DFT results

Task: estimate the PBEsol+DMFT result for Zr2Ti2Fe2As3 (Amm2).
Answer: electronic specific heat coefficient 29.034 mJ/(mol K²)

Q: What does PBEsol+DMFT give for TaMn2Ga (P4/mmm) ((001)-plane biaxial strain: +1.2%)?
A: The electronic specific heat coefficient is 37.792 mJ/(mol K²).

Task: estimate the r2SCAN result for rock-salt RbCl (Fm-3m).
Answer: average linear CTE at 300 K 33.82 ×10⁻⁶ K⁻¹, Grüneisen constant γ at 300 K 1.527, isobaric heat capacity at 300 K 51.22 J/(mol K) and entropy at 298.15 K 94.16 J/(mol K)
Experimentally, it has a linear thermal expansion coefficient of 36 10⁻⁶/K (NaCl type), a Grüneisen parameter of 1.549 (rock salt, 300 K), a heat capacity of 52.38 J/(mol K) (298 K) and a standard entropy of 96 J/(mol K) (cubic, 298 K).

Q: What does r2SCAN give for Hf4Co7Si6 (Im-3m)?
A: The E above hull is 0.0 meV atom⁻¹, the cohesion energy is 5.80 eV/atom, the density of states at the Fermi energy is 0.35 per eV per atom, the band-structure Sommerfeld coefficient γ_band is 14.1 mJ/(mol K²), the theoretical density is 9.63 g/cm³ and the DFT+SOC formation energy is -0.714 eV/atom.

Q: What does PET-OMAD-S (machine-learned potential) give for CdGaSbSe (R3m)?
A: The min. optical phonon freq. at Γ (imag. as negative) is 37.34 cm⁻¹, the average linear CTE at 300 K is 7.059 ×10⁻⁶ K⁻¹, the in-plane (⊥ c) coefficient of linear thermal expansion at 300 K is 9.428 ×10⁻⁶ K⁻¹, the linear expansion coefficient α∥c at 300 K is 2.323 ×10⁻⁶ K⁻¹, the Grüneisen constant γ at 300 K is 0.731 and the isobaric heat capacity at 300 K is 96.24 J/(mol K).

Task: estimate the r2SCAN result for ScNi2IrB (P4/mmm).
Answer: E above hull 99 meV atom⁻¹, cohesion energy 5.89 eV/atom, density of states at the Fermi energy 0.41 per eV per atom, band-structure Sommerfeld coefficient γ_band 4.80 mJ/(mol K²), theoretical density 9.68 g/cm³ and DFT+SOC formation energy -0.554 eV/atom

Task: estimate the r2SCAN result for TlMnFeS3 (P-1).
Answer: E above hull 62 meV atom⁻¹, cohesion energy 3.84 eV/atom, density of states at the Fermi energy 0.35 per eV per atom, band-structure Sommerfeld coefficient γ_band 4.92 mJ/(mol K²), theoretical density 4.95 g/cm³ and DFT+SOC formation energy -0.673 eV/atom

Task: estimate the r2SCAN result for V6PtAs (Pm-3).
Answer: E above hull 46 meV atom⁻¹, cohesion energy 5.04 eV/atom, density of states at the Fermi energy 1.10 per eV per atom, band-structure Sommerfeld coefficient γ_band 20.80 mJ/(mol K²), theoretical density 8.84 g/cm³ and DFT+SOC formation energy -0.470 eV/atom